Task: estimate the PET-MAD, harmonic, at constant volume, on a structure that the potential relaxed and DFT didn't result for AgGeSiTe4 [P2/c].
Answer: harmonic heat capacity at 298 K by a learned potential 165.9 J/(mol K)

Task: estimate the PBEsol+DMFT result for V2NSb [P63/mmc].
Answer: electronic heat capacity coefficient γ 14.616 mJ/(mol K²)

Task: estimate the r²SCAN+rVV10 result for AgSO4·H2O [P-1].
Answer: vibrational entropy (50 K) 17.1 J/(mol K), vibrational entropy (100 K) 48.6 J/(mol K), vibrational entropy (200 K) 105.3 J/(mol K), vibrational entropy (298 K) 152.1 J/(mol K), vibrational entropy (600 K) 260.1 J/(mol K) and vibrational entropy (1000 K) 356.4 J/(mol K)

Q: What does r²SCAN give for In2CrV3C2 [P3m1]?
A: The energy above hull is 65 meV/atom, the cohesive energy is 5.02 eV/atom, the states at Fermi level is 0.39 per eV per atom, the unenhanced Sommerfeld coefficient is 7.36 mJ/(mol K²) and the density is 7.10 g/cm³.

Q: What does r²SCAN give for Al2ZnAg5 [Pbam]?
A: The energy above hull is 26 meV/atom, the cohesive energy is 2.91 eV/atom, the states at Fermi level is 0.22 per eV per atom, the unenhanced Sommerfeld coefficient is 4.08 mJ/(mol K²) and the density is 8.43 g/cm³.

Task: estimate the PBEsol+DMFT result for Cu3SrBaO5 [Pm].
Answer: electronic heat capacity coefficient γ 11.14 mJ/(mol K²)

Task: estimate the r²SCAN+rVV10 result for a-Ge0.49Se0.39Sb0.12 (remark: a learned potential made the glass).
Answer: vibrational entropy at 300 K 4.81 k_B per atom and zero-point energy 26.4 meV/atom

Q: What does r²SCAN+rVV10 give for Cu2Ba3Cs2Sb2S10 [C2/m]?
A: The isochoric heat capacity (50 K) is 194 J/(mol K), the isochoric heat capacity (100 K) is 321 J/(mol K), the isochoric heat capacity (200 K) is 416 J/(mol K), the isochoric heat capacity (298 K) is 445 J/(mol K), the isochoric heat capacity (600 K) is 466 J/(mol K) and the isochoric heat capacity (1000 K) is 471 J/(mol K).